Simulation summary

## CrF4Pb [I4/mcm]
r²SCAN+U results
first-neighbor distance r(Cr–F): 1.97 Å
first-neighbor distance r(Pb–F): 2.54 Å

## CeCsSe3Sn [P2_1/m]
r²SCAN+rVV10 results
first-neighbor distance r(Sn–Se): 2.63 Å
first-neighbor distance r(Ce–Se): 2.93 Å
first-neighbor distance r(Cs–Se): 3.60 Å

## AlCa2GaPd2 [Ibam]
DFT-r2SCAN results
first-neighbor distance r(Pd–Al): 2.52 Å
first-neighbor distance r(Pd–Ga): 2.57 Å
first-neighbor distance r(Ca–Pd): 3.19 Å

## Mg3Ga [I4/mmm]
DFT-r2SCAN results
first-neighbor distance r(Mg–Ga): 3.05 Å
Mg–Mg nearest-neighbor distance: 3.05 Å

## Au2PdSn4 [R-3m]
DFT-r2SCAN results
first-neighbor distance r(Au–Sn): 2.75 Å
first-neighbor distance r(Pd–Au): 2.76 Å
first-neighbor distance r(Pd–Sn): 2.81 Å

## Na4Ag2SbP [Amm2]
DFT-r2SCAN results
first-neighbor distance r(Ag–P): 2.44 Å
first-neighbor distance r(Ag–Sb): 2.70 Å
Na–Na nearest-neighbor distance: 3.07 Å
first-neighbor distance r(Na–P): 3.07 Å

## C15H6F3NO6S [P-1]
r²SCAN+rVV10 results
first-neighbor distance r(H–O): 0.99 Å
first-neighbor distance r(C–H): 1.08 Å
first-neighbor distance r(C–N): 1.16 Å
first-neighbor distance r(C–O): 1.23 Å
first-neighbor distance r(C–F): 1.33 Å
C–C nearest-neighbor distance: 1.37 Å

## CoGa3Ti4 [P4/mmm]
DFT-r2SCAN results
first-neighbor distance r(Ti–Co): 2.56 Å
first-neighbor distance r(Ti–Ga): 2.78 Å

## BaGaO8P2 [C2/m]
DFT-r2SCAN results
first-neighbor distance r(P–O): 1.52 Å
first-neighbor distance r(Ga–O): 1.94 Å
first-neighbor distance r(Ba–O): 2.77 Å

## HfZr2Ni [Cmcm]
DFT-r2SCAN results
first-neighbor distance r(Hf–Ni): 2.60 Å
first-neighbor distance r(Zr–Ni): 2.63 Å

## LaCo2SiC [Cmcm]
DFT-r2SCAN results
first-neighbor distance r(Co–C): 1.77 Å
first-neighbor distance r(Co–Si): 2.41 Å
first-neighbor distance r(La–C): 2.67 Å

## Ir3Ni2Sr [P6/mmm]
DFT-r2SCAN results
first-neighbor distance r(Ni–Ir): 2.53 Å
first-neighbor distance r(Sr–Ni): 3.05 Å

## C5H18CeClO10 [P-1]
r²SCAN+rVV10 results
first-neighbor distance r(H–O): 0.97 Å
first-neighbor distance r(H–C): 1.09 Å
first-neighbor distance r(C–O): 1.25 Å
first-neighbor distance r(H–Cl): 2.10 Å
first-neighbor distance r(Ce–O): 2.46 Å

## Y2NiRu [Amm2]
DFT-r2SCAN results
first-neighbor distance r(Ni–Ru): 2.40 Å
first-neighbor distance r(Y–Ru): 2.95 Å

## Cl6CsLiU [P312]
r²SCAN+U results
first-neighbor distance r(Li–Cl): 2.61 Å
first-neighbor distance r(U–Cl): 2.64 Å
first-neighbor distance r(Cs–Cl): 3.49 Å

## AlBa2Te5Y [Cmc2_1]
r²SCAN+rVV10 results
first-neighbor distance r(Al–Te): 2.57 Å
first-neighbor distance r(Y–Te): 2.99 Å
first-neighbor distance r(Ba–Te): 3.43 Å

## As6Ca3Ce2U [C2/m]
r²SCAN+rVV10 results
first-neighbor distance r(U–As): 2.83 Å
first-neighbor distance r(Ce–As): 2.95 Å
first-neighbor distance r(Ca–As): 3.00 Å

## Na4P4SiSr2 [Cc]
DFT-r2SCAN results
first-neighbor distance r(Si–P): 2.27 Å
first-neighbor distance r(Na–P): 2.88 Å
first-neighbor distance r(Sr–P): 3.03 Å

## AlCl6Ga3 [Cmc2_1]
r²SCAN+rVV10 results
first-neighbor distance r(Al–Cl): 2.13 Å
first-neighbor distance r(Ga–Cl): 2.61 Å

## AsGaLa4Se2 [P2/m]
r²SCAN+rVV10 results
first-neighbor distance r(La–As): 3.04 Å
first-neighbor distance r(La–Ga): 3.06 Å
first-neighbor distance r(La–Se): 3.09 Å

## Rh2Sc3Si2 [Pbcm]
DFT-r2SCAN results
first-neighbor distance r(Rh–Si): 2.40 Å
first-neighbor distance r(Sc–Rh): 2.71 Å

## Hf4MnN2 [Cmcm]
DFT-r2SCAN results
first-neighbor distance r(Hf–N): 2.22 Å
first-neighbor distance r(Hf–Mn): 2.57 Å

## As2BaPt2 [I4/mmm]
DFT-r2SCAN results
first-neighbor distance r(Pt–As): 2.54 Å
first-neighbor distance r(Ba–Pt): 3.40 Å

## Au5FePd4 [C2/m]
DFT-r2SCAN results
first-neighbor distance r(Fe–Pd): 2.70 Å
first-neighbor distance r(Pd–Au): 2.74 Å
Au–Au nearest-neighbor distance: 2.83 Å

## Mg4NF5 [C2/m]
DFT-r2SCAN results
first-neighbor distance r(Mg–F): 1.97 Å
first-neighbor distance r(Mg–N): 2.08 Å

## AlNi2Ta [P6_3/mmc]
DFT-r2SCAN results
first-neighbor distance r(Ni–Al): 2.41 Å
first-neighbor distance r(Ni–Ta): 2.57 Å

## Na5Ti2Si2O9(PO4) [P-1]
DFT-r2SCAN results
first-neighbor distance r(P–O): 1.53 Å
first-neighbor distance r(Si–O): 1.60 Å
first-neighbor distance r(Ti–O): 1.83 Å
first-neighbor distance r(Na–O): 2.21 Å

## LaPdSi [P63/mmc]
DFT-r2SCAN results
first-neighbor distance r(Pd–Si): 2.45 Å
first-neighbor distance r(La–Pd): 3.27 Å

## C32H36AsClNO4Rh [P1]
r²SCAN+rVV10 results
first-neighbor distance r(H–Cl): 2.25 Å

## AsBa8Br4P3 [R-3m]
r²SCAN+rVV10 results
first-neighbor distance r(Ba–P): 3.18 Å
first-neighbor distance r(Ba–As): 3.22 Å
first-neighbor distance r(Ba–Br): 3.47 Å

## AuPt2 [P-3m1]
DFT-r2SCAN results
Pt–Pt nearest-neighbor distance: 2.80 Å
Au–Au nearest-neighbor distance: 2.81 Å

## As3La8NP3 [R-3m]
r²SCAN+rVV10 results
first-neighbor distance r(La–N): 2.75 Å
first-neighbor distance r(La–P): 2.98 Å
first-neighbor distance r(La–As): 3.03 Å